Calculated properties

[r2SCAN meta-GGA] V6GaAl [Pm-3]: N_3d(E_F) of V in states/(eV·V atom) = 1.03, N_4s(E_F) of Ga in states/(eV·Ga atom) = 0.021, N_4p(E_F) of Ga in states/(eV·Ga atom) = 0.27, N_3p(E_F) of Al in states/(eV·Al atom) = 0.26
[r2SCAN meta-GGA] Sc6AlSn2 [P-62m]: N_3d(E_F) of Sc in states/(eV·Sc atom) = 0.65, N_3p(E_F) of Al in states/(eV·Al atom) = 0.11, N_5s(E_F) of Sn in states/(eV·Sn atom) = 0.006, N_5p(E_F) of Sn in states/(eV·Sn atom) = 0.093